Simulation summary

With r2SCAN+rVV10, harmonic, we obtain for Lu$_{3}$SnC [Pm-3m] an ω$_{upper}$/ω$_{lower}$ of the lowest phonon gap (r2SCAN, 1 if none) of 2.26, a r2SCAN ZPE of 34.5 meV/atom and a vibrational entropy S$_{vib}$ at 298 K (r2SCAN) of 180.5 J/(mol K).

Calculations on Mn5Co3 [P4/mmm] with r2SCAN, harmonic yield an ω$_{upper}$/ω$_{lower}$ of the lowest phonon gap (r2SCAN, 1 if none) of 1, a r2SCAN ZPE of 39.8 meV/atom and a vibrational entropy S$_{vib}$ at 298 K (r2SCAN) of 209.6 J/(mol K).

Calculations on zircon-type HoVO$_{4}$ with r2SCAN, harmonic yield an ω$_{upper}$/ω$_{lower}$ of the lowest phonon gap (r2SCAN, 1 if none) of 1.51, a r2SCAN ZPE of 71.9 meV/atom and a vibrational entropy S$_{vib}$ at 298 K (r2SCAN) of 120.6 J/(mol K).

With r2SCAN, harmonic, we obtain for Zr$_{3}$NbRu$_{4}$B$_{8}$ [Pm] an ω$_{upper}$/ω$_{lower}$ of the lowest phonon gap (r2SCAN, 1 if none) of 1.63, a r2SCAN ZPE of 71.5 meV/atom and a vibrational entropy S$_{vib}$ at 298 K (r2SCAN) of 294 J/(mol K).

Calculations on MgHg$_{3}$Te$_{4}$ [P-43m] with r2SCAN, harmonic yield an ω$_{upper}$/ω$_{lower}$ of the lowest phonon gap (r2SCAN, 1 if none) of 1.08, a r2SCAN ZPE of 18.6 meV/atom and a vibrational entropy S$_{vib}$ at 298 K (r2SCAN) of 403.2 J/(mol K).

With r2SCAN, harmonic, we obtain for Al$_{2}$Ta$_{6}$O$_{11}$ [P-3m1] an ω$_{upper}$/ω$_{lower}$ of the lowest phonon gap (r2SCAN, 1 if none) of 1.03, a r2SCAN ZPE of 71.4 meV/atom and a vibrational entropy S$_{vib}$ at 298 K (r2SCAN) of 331 J/(mol K).

With r2SCAN, harmonic, we obtain for CoSi [P2$_{1}$/c] an ω$_{upper}$/ω$_{lower}$ of the lowest phonon gap (r2SCAN, 1 if none) of 1, a r2SCAN ZPE of 54.7 meV/atom and a vibrational entropy S$_{vib}$ at 298 K (r2SCAN) of 39.8 J/(mol K). When CoSi (P213) is measured, the standard entropy is 42.7 J/(mol K) (298 K).

With r2SCAN+rVV10, harmonic, we obtain for MgTe2 [Pnnm] (element: Te) an ω$_{upper}$/ω$_{lower}$ of the lowest phonon gap (r2SCAN, 1 if none) of 1.55, a r2SCAN ZPE of 24.6 meV/atom, a vibrational entropy S$_{vib}$ at 298 K (r2SCAN) of 122.4 J/(mol K), a centroid of the Te-projected phonon DOS calculated with r2SCAN of 99 cm-1, a tellurium mean force constant ⟨F⟩ calculated with r2SCAN of 94 N/m and an RMS displacement of Te along one axis at 0 K (r2SCAN) of 0.0421 Å.

Calculations on Pd$_{6}$Ag$_{5}$Zn [P4/mmm] with r2SCAN, harmonic yield an ω$_{upper}$/ω$_{lower}$ of the lowest phonon gap (r2SCAN, 1 if none) of 1, a r2SCAN ZPE of 24.4 meV/atom and a vibrational entropy S$_{vib}$ at 298 K (r2SCAN) of 460 J/(mol K).

With r2SCAN, harmonic, we obtain for Cu$_{3}$As [Pm-3m] an ω$_{upper}$/ω$_{lower}$ of the lowest phonon gap (r2SCAN, 1 if none) of 1, a r2SCAN ZPE of 24.4 meV/atom and a vibrational entropy S$_{vib}$ at 298 K (r2SCAN) of 152.8 J/(mol K). In the lab, Cu3As (phase not stated) shows a standard entropy of 137.24 J/(mol K) (298.15 K).

With r2SCAN, harmonic, we obtain for Zn$_{2}$SnSiP$_{4}$ [I-4] (element: Si) an ω$_{upper}$/ω$_{lower}$ of the lowest phonon gap (r2SCAN, 1 if none) of 1.12, a r2SCAN ZPE of 47.0 meV/atom, a vibrational entropy S$_{vib}$ at 298 K (r2SCAN) of 208.0 J/(mol K), a centroid of the Si-projected phonon DOS calculated with r2SCAN of 351 cm-1, a silicon mean force constant ⟨F⟩ calculated with r2SCAN of 235 N/m and an RMS displacement of Si along one axis at 0 K (r2SCAN) of 0.0476 Å.

With r2SCAN, harmonic, we obtain for MgCN2 [R-3m] an ω$_{upper}$/ω$_{lower}$ of the lowest phonon gap (r2SCAN, 1 if none) of 1.26, a r2SCAN ZPE of 111.1 meV/atom and a vibrational entropy S$_{vib}$ at 298 K (r2SCAN) of 56.4 J/(mol K).

With r2SCAN, harmonic, we obtain for Ti$_{2}$SiC [P6$_{3}$/mmc] an ω$_{upper}$/ω$_{lower}$ of the lowest phonon gap (r2SCAN, 1 if none) of 1.38, a r2SCAN ZPE of 66.1 meV/atom and a vibrational entropy S$_{vib}$ at 298 K (r2SCAN) of 72.4 J/(mol K).

With r2SCAN+rVV10, harmonic, we obtain for Sr$_{2}$Bi$_{2}$O$_{2}$S$_{3}$ [C2/m] an ω$_{upper}$/ω$_{lower}$ of the lowest phonon gap (r2SCAN, 1 if none) of 1.1, a r2SCAN ZPE of 36.5 meV/atom and a vibrational entropy S$_{vib}$ at 298 K (r2SCAN) of 299.7 J/(mol K).

With r2SCAN, harmonic, we obtain for Fe3B2 [P4/mbm] an ω$_{upper}$/ω$_{lower}$ of the lowest phonon gap (r2SCAN, 1 if none) of 1.46, a r2SCAN ZPE of 67.6 meV/atom and a vibrational entropy S$_{vib}$ at 298 K (r2SCAN) of 84.5 J/(mol K).

With r2SCAN+rVV10, harmonic, we obtain for Cu$_{8}$Ge$_{3}$ [P2$_{1}$/m] an ω$_{upper}$/ω$_{lower}$ of the lowest phonon gap (r2SCAN, 1 if none) of 1, a r2SCAN ZPE of 27.3 meV/atom and a vibrational entropy S$_{vib}$ at 298 K (r2SCAN) of 392 J/(mol K).

With r2SCAN, harmonic, we obtain for Ba$_{3}$In$_{2}$O$_{6}$ [I4/mmm] an ω$_{upper}$/ω$_{lower}$ of the lowest phonon gap (r2SCAN, 1 if none) of 1, a r2SCAN ZPE of 43.8 meV/atom and a vibrational entropy S$_{vib}$ at 298 K (r2SCAN) of 324 J/(mol K).

With r2SCAN, harmonic, we obtain for WCo2B4 [Immm] an ω$_{upper}$/ω$_{lower}$ of the lowest phonon gap (r2SCAN, 1 if none) of 1.2, a r2SCAN ZPE of 81.9 meV/atom and a vibrational entropy S$_{vib}$ at 298 K (r2SCAN) of 105.0 J/(mol K).

With harmonic phonons (r2SCAN, with PBEsol+U's Born charges), we obtain for CuVF$_{5}$ [C2/c] an ω$_{upper}$/ω$_{lower}$ of the lowest phonon gap (r2SCAN, 1 if none) of 1, a r2SCAN ZPE of 53.7 meV/atom, a vibrational entropy S$_{vib}$ at 298 K (r2SCAN) of 166.6 J/(mol K) and a molar heat capacity at constant volume at 298 K (harmonic, r²SCAN) of 144.9 J/(mol K).

With r2SCAN, harmonic, we obtain for CuAu-ordered CuAlSe2 [P-4m2] an ω$_{upper}$/ω$_{lower}$ of the lowest phonon gap (r2SCAN, 1 if none) of 1.48, a r2SCAN ZPE of 34.7 meV/atom and a vibrational entropy S$_{vib}$ at 298 K (r2SCAN) of 132.8 J/(mol K).

Calculations on Ba5Hf12N18 [P-31m] with r2SCAN, harmonic yield an ω$_{upper}$/ω$_{lower}$ of the lowest phonon gap (r2SCAN, 1 if none) of 1.2, a r2SCAN ZPE of 58.3 meV/atom and a vibrational entropy S$_{vib}$ at 298 K (r2SCAN) of 808 J/(mol K).

Calculations on Mg$_{2}$AsN$_{3}$ [Cmc2$_{1}$] with r2SCAN, harmonic yield an ω$_{upper}$/ω$_{lower}$ of the lowest phonon gap (r2SCAN, 1 if none) of 1.07, a r2SCAN ZPE of 82.0 meV/atom and a vibrational entropy S$_{vib}$ at 298 K (r2SCAN) of 85.8 J/(mol K).

With r2SCAN, harmonic, we obtain for ZrTa$_{2}$C$_{3}$ [P-3m1] an ω$_{upper}$/ω$_{lower}$ of the lowest phonon gap (r2SCAN, 1 if none) of 1.8, a r2SCAN ZPE of 69.6 meV/atom and a vibrational entropy S$_{vib}$ at 298 K (r2SCAN) of 117.0 J/(mol K).

With harmonic phonons (r2SCAN, with PBEsol+U's Born charges), we obtain for MnGa$_{2}$S$_{4}$ [I-4] an ω$_{upper}$/ω$_{lower}$ of the lowest phonon gap (r2SCAN, 1 if none) of 1.17, a r2SCAN ZPE of 41.5 meV/atom, a vibrational entropy S$_{vib}$ at 298 K (r2SCAN) of 200.9 J/(mol K) and a molar heat capacity at constant volume at 298 K (harmonic, r²SCAN) of 155.4 J/(mol K).